DFT results

We ran MACE-MPA-0 (machine-learned potential) on Al2Rh2Y in No. 139 and found that its heat of formation is -0.86 eV/atom.

When Bi3Sr2 in No. 71 is calculated with r2SCAN+rVV10, the shear modulus μ is 19.4 GPa, the modulus of elasticity is 50.1 GPa, the Poisson's coefficient ν is 0.29, the ρ_calc is 7.60 g/cm³, the bulk modulus is 39.3 GPa and the elastic anisotropy index Aᵁ is 1.0.